Computed values

At the GGA-PBEsol level, RuIrCuAg [P4mm] shows a conventional cell volume (Z = 1) of 55.67 Å³ and a volume per atom of 13.92 Å³.

At the PET-OMat-S (machine-learned potential) level, orthorhombic AIS (AgInS2) [Pmn21, #31] shows a conventional cell volume (Z = 2) of 205.5 Å³.

At the PET-OMat-S+D3(BJ) (machine-learned potential) level, SbSeI [Pnma] shows a conventional cell volume (12 atoms) of 368.9 Å³.

According to SCAN, hexagonal calcium hydride chloride (CaHCl) [P63/mmc, #194] has a conventional cell volume (6 atoms) of 101.9 Å³.

At the MACE-MPA-0 (machine-learned potential) level, monoclinic CdZn3SSeTe2 [Cm, #8] shows a conventional cell volume (16 atoms) of 436.1 Å³.

At the HSE06 hybrid DFT level, ZrVC [I-42d] shows a conventional cell volume of 329.1 Å³ and a number of formula units Z of 8.

At the rVV10 level, trigonal magnesium bromide (MgBr2) [P-3m1, #164] shows a conventional cell volume (3 atoms) of 81.06 Å³ and a volume per atom of 27.02 Å³.

According to GGA-PBEsol, NaAuBaSe2 [P2/c] has a conventional cell volume (10 atoms) of 290.1 Å³.